We ran DFT (r2SCAN) on CeAu2Cd (Fm-3m) and found that its unit cell volume (16 atoms) is 353.0 Å³.
We ran DFT (PBEsol) on InCuSSe (C2/m) and found that its unit cell volume (16 atoms) is 341.2 Å³.
We ran DFT (PBEsol) on BeCuGaSe3 (Cc) (remark: doubtful: it relaxed to a cell whose proportions differ from the given one's by over 8%) and found that its unit-cell volume (24 atoms) is 480.4 Å³.
When CsZnAs (P63/mmc) is calculated with DFT (r2SCAN), the unit-cell volume (Z = 2) is 184.0 Å³.
We ran PET-OMat-S (machine-learned potential) on ordered Ga0.25Al0.75N (P-43m) and found that its conventional cell volume is 87.39 Å³ and its number of atoms in the cell is 8.
When YAg16Ga8Al7Se32 (I-4) is calculated with HSEsol, the unit cell volume (128 atoms) is 3126 Å³ and the volume per atom is 24.42 Å³.
When La4P2Te3 (P-6m2) is calculated with DFT (PBEsol), the unit-cell volume (9 atoms) is 309.0 Å³.
We ran MACE-MPA-0 (machine-learned potential) on Pd3Si5Zr (Imm2) and found that its volume of the conventional unit cell is 310.8 Å³ and its number of atoms in the cell is 18.
We ran DFT (PBEsol) on GeSiO4 (Pmn21) and found that its volume of the unit cell is 103.7 Å³ and its number of formula units Z is 2.
We ran PET-OMat-S (machine-learned potential) on Co2Si2U (P4/nmm) and found that its volume of the unit cell (Z = 2) is 141.6 Å³.
When PbSeSnTe (R3m) is calculated with HSE06+D3, the cell volume V (hexagonal axes, 12 atoms) is 348.7 Å³.
When Ag3Al5Se9 (Pna2_1) is calculated with r2SCAN+rVV10, the unit cell volume (Z = 4) is 1666 Å³.
When silver astatide (F-43m) is calculated with r2SCAN+D3(BJ), the unit cell volume is 301.9 Å³ and the number of formula units Z is 4.
When Te (P3121) is calculated with PET-OMat-S (machine-learned potential), the cell volume is 105.6 Å³, the number of atoms in the cell is 3 and the volume per atom is 35.19 Å³.
We ran DFT (r2SCAN) on MgZnCdSe3 (P21) and found that its cell volume is 310.1 Å³ and its number of atoms in the cell is 12.
We ran DFT (r2SCAN) on Th3Pt3Sb4 (I-43d) and found that its unit cell volume is 980.0 Å³ and its number of formula units Z is 4.